Simulation summary

We ran r2SCAN+rVV10 on K2AgLaCl6 [P21/c] and found that its volume of the conventional unit cell (Z = 2) is 570.0 Å³ and its volume per atom is 28.50 Å³.
We ran GGA-PBEsol on TiN and found that its unit cell volume (Z = 4) is 75.05 Å³.
When monoclinic ScWAs3 [Cm] is calculated with r2SCAN+rVV10, the conventional cell volume is 2756 Å³ and the number of formula units Z is 30.
When orthorhombic AlP3N3Cl9 [Pmn2_1] is calculated with r2SCAN+rVV10, the cell volume V is 1492 Å³ and the number of atoms in the cell is 64.